First-principles data

crystal & theory & BE [meV] & RMS radius [nm] & carrier freeze-out temperature [K] \\
\hline
GaAs containing 1.3×10¹⁴ Cd atoms/cm³ and strained by +0.315% & VASP (PBEsol) & 23.1 & 4.23 & 41.1 \\